Simulation summary

formula & space group & method & maximum local spin magnetic moment μ$_{spin}$ within a sphere [μB] \\
\hline
Rb$_2$PaI$_5$Br & I4mm, no. 107 & r²SCAN+rVV10 & 0.98 \\